Calculations on Ba3O9SrTa2 [P-3m1, no. 164] (+2% equibiaxial strain in (11-20), other strain components zero) with HSE06@PBE yield a calculated direct band gap of 5.258 eV.